Calculated properties

| formula | space group | theory | volume of the unit cell [Å³] | number of atoms in the cell |
|---|---|---|---|---|
| ordered MgS0.5Se0.5 | #46 | PBE | 797.0 | 32 |